Calculated properties

With DFT (LDA), we obtain for orthorhombic Cu2Co5Ru (Immm, No. 71) (remark: another spin order may be lower) a total spin moment of 7.73 μB per formula unit.

Calculations on trigonal Al3BiTe6 (P-31c, No. 163) with r2SCAN+rVV10 yield a total magnetic moment per formula unit of 0.00 μB.

With DFT (r2SCAN), we obtain for orthorhombic In2TlW6Ta9 (Cmcm, No. 63) a net magnetic moment of 0.00 μB per formula unit.

With r2SCAN+rVV10, we obtain for cubic CdMg3Te4 (P-43m, No. 215) a total magnetic moment per formula unit of 0.00 μB.

With DFT (r2SCAN), we obtain for orthorhombic GaInAsP (I2_12_12_1, No. 24) a magnetic moment of 0.00 μB per formula unit.

Calculations on monoclinic Mg5Se3S2 (C2/m, No. 12) with r2SCAN+rVV10 yield a magnetic moment of 0.00 μB per formula unit.

Calculations on orthorhombic MoSi3C4 (Fmm2, No. 42) with hybrid DFT (HSE06) (remark: another spin order may be lower) yield a net magnetic moment of 2.0 μB per formula unit.

With PBE+U, we obtain for CuV3O7 (R-3) (remark: another spin order may be lower) a net magnetic moment of 2.00 μB/formula unit.

Calculations on Ba3Cu2O5 (P2221) with DFT (r2SCAN) yield a total spin moment of 0.00 μB/formula unit.

With DFT (r2SCAN), we obtain for monoclinic Al2YLa (P2_1/m, No. 11) a net moment m per formula unit of 0.55 Bohr magnetons.

Calculations on Mn4FeIr3 (I4/mmm) with rev-vdW-DF2 (remark: another spin order may be lower) yield a net moment of 14.7 μB/formula unit.

With DFT (r2SCAN), we obtain for tetragonal GaRu2Y5 (I4/mcm, No. 140) a total magnetic moment of 0.29 μB per formula unit.

Calculations on monoclinic barium sulfite (P2_1/m, No. 11) with DFT (PBE) yield a total magnetic moment per formula unit of 0.00 μB.

With r2SCANh, we obtain for monoclinic Ba16AsP7O24N8 (Cm, No. 8) a magnetic moment of 0.00 μB/formula unit.

With DFT (PBEsol), we obtain for rhombohedral Fe3GaO6 (R3, No. 146) a total magnetic moment per formula unit of 5.0 μB.

Calculations on V2RuFe (P4/mmm) with DFT (r2SCAN) yield a total magnetic moment of 1.26 μB/formula unit.

With RPBE, we obtain for tetragonal FeMnTi2 (P4/mmm, No. 123) a net magnetic moment of 0.59 μB/formula unit.

Calculations on trigonal IrCaKH6 (P3m1, No. 156) with DFT (r2SCAN) yield a net moment per formula unit of 0.00 μB.

Calculations on orthorhombic CuKCO3 (Ibca, No. 73) with DFT (r2SCAN) yield a net moment per formula unit of 0.00 μB.

With r2SCAN+rVV10, we obtain for TaCoSi (Pnma) a total magnetic moment of 0.00 μB per formula unit.

Calculations on rhombohedral Nb3Ba4LiO12 (R3m, No. 160) with DFT (r2SCAN) yield a magnetic moment per formula unit of 0.00 μB.

Calculations on tetragonal Be2LaN2 (I4/mcm, No. 140) with DFT (r2SCAN) yield a net magnetic moment of 0.00 μB per formula unit.

Calculations on Ni2AlSi3 (Pn-3m) with DFT (r2SCAN) yield a total magnetization of 0.00 μB per formula unit.

Calculations on Y3SbO3 (Pnma) with DFT (r2SCAN) yield a net magnetic moment of 0.00 μB/formula unit.